Simulation summary

The (010) surface of TlPbI3 (Cmcm) (ending in half a plane of Tl over 2 I, from the bulk band edges) was studied in HSE06, where its surface ionization potential (IP) equals 5.71 eV.